## amorphous Y37Hf33Zr30 oxide
r2SCAN+rVV10 results
remark: a learned potential made the glass; this method failed its lab check; its conductivities tend to be low
Allen–Feldman thermal conductivity κ$_{AF}$ at T = 100 K: 0.445 W m-1 K-1
Allen–Feldman thermal conductivity κ$_{AF}$ at T = 150 K: 0.622 W m-1 K-1
Allen–Feldman thermal conductivity κ$_{AF}$ at T = 200 K: 0.748 W m-1 K-1
Allen–Feldman thermal conductivity κ$_{AF}$ at T = 250 K: 0.835 W m-1 K-1
Allen–Feldman thermal conductivity κ$_{AF}$ at T = 400 K: 0.970 W m-1 K-1
Allen–Feldman thermal conductivity κ$_{AF}$ at T = 500 K: 1.01 W m-1 K-1

## amorphous Hf81Al19 oxide
r2SCAN+rVV10 results
remark: a learned potential made the glass; this method failed its lab check; its conductivities tend to be low
Allen–Feldman thermal conductivity κ$_{AF}$ at T = 100 K: 0.402 W m-1 K-1
Allen–Feldman thermal conductivity κ$_{AF}$ at T = 150 K: 0.568 W m-1 K-1
Allen–Feldman thermal conductivity κ$_{AF}$ at T = 200 K: 0.699 W m-1 K-1
Allen–Feldman thermal conductivity κ$_{AF}$ at T = 250 K: 0.797 W m-1 K-1
Allen–Feldman thermal conductivity κ$_{AF}$ at T = 400 K: 0.959 W m-1 K-1
Allen–Feldman thermal conductivity κ$_{AF}$ at T = 500 K: 1.01 W m-1 K-1

## melt-quenched amorphous zinc germanium tungsten oxide (Zn$_{0.52}$Ge$_{0.28}$W$_{0.2}$O$_{1.68}$)
r2SCAN+rVV10 results
remark: a learned potential made the glass; this method failed its lab check; its conductivities tend to be low
Allen–Feldman thermal conductivity κ$_{AF}$ at T = 100 K: 0.381 W m-1 K-1
Allen–Feldman thermal conductivity κ$_{AF}$ at T = 150 K: 0.482 W m-1 K-1
Allen–Feldman thermal conductivity κ$_{AF}$ at T = 200 K: 0.545 W m-1 K-1
Allen–Feldman thermal conductivity κ$_{AF}$ at T = 250 K: 0.589 W m-1 K-1
Allen–Feldman thermal conductivity κ$_{AF}$ at T = 400 K: 0.661 W m-1 K-1
Allen–Feldman thermal conductivity κ$_{AF}$ at T = 500 K: 0.685 W m-1 K-1

## melt-quenched amorphous tantalum hafnium titanium germanium oxide (Ta$_{0.31}$Hf$_{0.28}$Ti$_{0.21}$Ge$_{0.2}$O$_{2.155}$)
r2SCAN+rVV10 results
remark: a learned potential made the glass; this method failed its lab check; its conductivities tend to be low
Allen–Feldman thermal conductivity κ$_{AF}$ at T = 100 K: 0.352 W m-1 K-1
Allen–Feldman thermal conductivity κ$_{AF}$ at T = 150 K: 0.479 W m-1 K-1
Allen–Feldman thermal conductivity κ$_{AF}$ at T = 200 K: 0.574 W m-1 K-1
Allen–Feldman thermal conductivity κ$_{AF}$ at T = 250 K: 0.646 W m-1 K-1
Allen–Feldman thermal conductivity κ$_{AF}$ at T = 400 K: 0.771 W m-1 K-1
Allen–Feldman thermal conductivity κ$_{AF}$ at T = 500 K: 0.813 W m-1 K-1

## amorphous As30Si24Te26Se20
r2SCAN+rVV10 results
remark: a learned potential made the glass; this method failed its lab check; its conductivities tend to be low
Allen–Feldman thermal conductivity κ$_{AF}$ at T = 600 K: 0.132 W m-1 K-1

## amorphous Ta84Si16 oxide
r2SCAN+rVV10 results
remark: a learned potential made the glass; this method failed its lab check; its conductivities tend to be low
Allen–Feldman thermal conductivity κ$_{AF}$ at T = 100 K: 0.338 W m-1 K-1
Allen–Feldman thermal conductivity κ$_{AF}$ at T = 150 K: 0.446 W m-1 K-1
Allen–Feldman thermal conductivity κ$_{AF}$ at T = 200 K: 0.522 W m-1 K-1
Allen–Feldman thermal conductivity κ$_{AF}$ at T = 250 K: 0.578 W m-1 K-1
Allen–Feldman thermal conductivity κ$_{AF}$ at T = 400 K: 0.679 W m-1 K-1
Allen–Feldman thermal conductivity κ$_{AF}$ at T = 500 K: 0.715 W m-1 K-1

## amorphous Al59Hf26Si15 oxynitride with 32% N
r2SCAN+rVV10 results
remark: a learned potential made the glass; this method failed its lab check; its conductivities tend to be low
Allen–Feldman thermal conductivity κ$_{AF}$ at T = 600 K: 1.18 W m-1 K-1

## melt-quenched amorphous S-Ge (27 at.% Ge, balance S)
r2SCAN+rVV10 results
remark: a learned potential made the glass; this method failed its lab check; its conductivities tend to be low
Allen–Feldman thermal conductivity κ$_{AF}$ at T = 600 K: 0.185 W m-1 K-1

## amorphous Zn58Ge22In14Sn6 oxide
r2SCAN+rVV10 results
remark: a learned potential made the glass; this method failed its lab check; its conductivities tend to be low
Allen–Feldman thermal conductivity κ$_{AF}$ at T = 600 K: 0.798 W m-1 K-1

## melt-quenched amorphous tantalum zirconium oxide (Ta$_{0.6}$Zr$_{0.4}$O$_{2.3}$)
r2SCAN+rVV10 results
remark: a learned potential made the glass; this method failed its lab check; its conductivities tend to be low
Allen–Feldman thermal conductivity κ$_{AF}$ at T = 600 K: 0.933 W m-1 K-1

## amorphous Sb25Ag7Ge7Se61
r2SCAN+rVV10 results
remark: a learned potential made the glass; this method failed its lab check; its conductivities tend to be low
Allen–Feldman thermal conductivity κ$_{AF}$ at T = 600 K: 0.168 W m-1 K-1

## melt-quenched amorphous Se-Te-Sb-Ge (24 at.% Te, 23 at.% Sb and 7 at.% Ge, balance Se)
r2SCAN+rVV10 results
remark: a learned potential made the glass; this method failed its lab check; its conductivities tend to be low
Allen–Feldman thermal conductivity κ$_{AF}$ at T = 600 K: 0.149 W m-1 K-1

## melt-quenched amorphous Ta-Al-Nb-O (cation ratio Ta:Al:Nb = 80:12:8)
r2SCAN+rVV10 results
remark: a learned potential made the glass; this method failed its lab check; its conductivities tend to be low
Allen–Feldman thermal conductivity κ$_{AF}$ at T = 100 K: 0.345 W m-1 K-1
Allen–Feldman thermal conductivity κ$_{AF}$ at T = 150 K: 0.465 W m-1 K-1
Allen–Feldman thermal conductivity κ$_{AF}$ at T = 200 K: 0.552 W m-1 K-1
Allen–Feldman thermal conductivity κ$_{AF}$ at T = 250 K: 0.617 W m-1 K-1
Allen–Feldman thermal conductivity κ$_{AF}$ at T = 400 K: 0.731 W m-1 K-1
Allen–Feldman thermal conductivity κ$_{AF}$ at T = 500 K: 0.771 W m-1 K-1

## melt-quenched amorphous tin aluminum oxide (Sn$_{0.6}$Al$_{0.4}$O$_{1.8}$)
r2SCAN+rVV10 results
remark: a learned potential made the glass; this method failed its lab check; its conductivities tend to be low
Allen–Feldman thermal conductivity κ$_{AF}$ at T = 600 K: 1.06 W m-1 K-1

## melt-quenched amorphous indium tin tungsten silicon oxide (In$_{0.38}$Sn$_{0.34}$W$_{0.18}$Si$_{0.1}$O$_{1.99}$)
r2SCAN+rVV10 results
remark: a learned potential made the glass; this method failed its lab check; its conductivities tend to be low
Allen–Feldman thermal conductivity κ$_{AF}$ at T = 600 K: 0.719 W m-1 K-1

## melt-quenched amorphous aluminum tantalum titanium silicon oxide (Al$_{0.52}$Ta$_{0.18}$Ti$_{0.17}$Si$_{0.13}$O$_{1.83}$)
r2SCAN+rVV10 results
remark: a learned potential made the glass; this method failed its lab check; its conductivities tend to be low
Allen–Feldman thermal conductivity κ$_{AF}$ at T = 600 K: 1.20 W m-1 K-1

## amorphous Ge33As30Sb6Te31
r2SCAN+rVV10 results
remark: a learned potential made the glass; this method failed its lab check; its conductivities tend to be low
Allen–Feldman thermal conductivity κ$_{AF}$ at T = 100 K: 0.160 W m-1 K-1
Allen–Feldman thermal conductivity κ$_{AF}$ at T = 150 K: 0.168 W m-1 K-1
Allen–Feldman thermal conductivity κ$_{AF}$ at T = 200 K: 0.172 W m-1 K-1
Allen–Feldman thermal conductivity κ$_{AF}$ at T = 250 K: 0.174 W m-1 K-1
Allen–Feldman thermal conductivity κ$_{AF}$ at T = 400 K: 0.176 W m-1 K-1
Allen–Feldman thermal conductivity κ$_{AF}$ at T = 500 K: 0.176 W m-1 K-1

## melt-quenched amorphous Si$_{0.13}$B$_{0.675}$N$_{0.195}$:H (23 at.% H, ρ = 2.345 g/cm³)
r2SCAN+rVV10 results
remark: a learned potential made the glass; this method failed its lab check; its conductivities tend to be low
Allen–Feldman thermal conductivity κ$_{AF}$ at T = 600 K: 1.42 W m-1 K-1